{"compound": "vacancy-ordered double perovskite K2PtBr6", "method": "PBEsol", "cell volume [Å³]": 1076, "number of atoms in the cell": 36}
{"compound": "body-centered cubic Ru", "method": "rSCAN", "cell volume [Å³]": 27.85, "number of atoms in the cell": 2}